Computed values

## C2H8Cl3MnN in P21/c
r2SCAN+rVV10 results
dE_g/dP: -10.2 meV/GPa
calculated ∂Eg/∂(ln V): 0.17 eV
calculated volume deformation potential of the minimum direct band gap: 0.63 eV
normalized volume derivative of the magnetic moment, (V/M)(dM/dV): 0.03
bulk modulus: 16.7 GPa

## CaCuP in P63/mmc, #194, substitutional Co impurity at the Cu site, Δμ at the growth limit of lowest defect ΔHf
r2SCAN with HSE06 band edges results
remark: further charges may be stable
E_form at the VBM (q = -1): 0.70 eV
E_form at the VBM (q = -2): 1.42 eV

## OsPd5 in Cmmm, #65
MACE-MPA-0 (machine-learned potential) results
ΔHf: 0.17 eV atom⁻¹

## AgO2Y in R-3m, #166, (01-12)-oriented surface
r²SCAN results
E_vac − E_VBM: 5.19 eV